DFT results

| Crystal | Space group | Theory | Shear modulus μ [GPa] | Tensile modulus [GPa] | Poisson ratio (ν) | Density ρ [g cm⁻³] | Bulk modulus B [GPa] | Universal anisotropy index A^U | measured |
|---|---|---|---|---|---|---|---|---|---|
| simple cubic Bi | Pm-3m | r2SCAN+rVV10 | 20.4 | 54.3 | 0.33 | 10.3 | 54.0 | 7.2 | Bi (R-3m): shear modulus 12.2 GPa (polycrystal, 298 K), Young's modulus 31.7 GPa (in tension), Poisson's ratio 0.33 (isotropic), density 9747 kg/m³, bulk modulus 31.5 GPa (298 K, isothermal) |
| PdAg2Bi | F-43m | r²SCAN | 13.2 | 37.9 | 0.44 | 11.4 | 99.1 | 26 | - |
| VAs2 | C2/m | r²SCAN | 102 | 242 | 0.19 | 6.95 | 129 | 0.27 | - |
| orthorhombic CaScZn4 | Pmmm | r²SCAN | 40.4 | 100 | 0.24 | 5.11 | 60.5 | 0.55 | - |